First-principles data

Q: What does hybrid DFT (HSE06) give for Ta6Sr5O20 [No. 4]?
A: The calculated E_g is 4.08 eV.

Q: What does DFT (r2SCAN) give for a neutral O vacancy in ZrHf3O8 [No. 121] (Wyckoff 8i, x = 0.25, y = 0.25, z = 0.1, oxygen-rich growth) (remark: Another defect let the crystal relax to a form that is 22 meV per atom lower, so the crystal is unstable at 0 K, and these numbers are for the undistorted form)?
A: The formation energy of the unrelaxed defect is 6.58 eV and the ΔM_tot is 0.0 μ_B.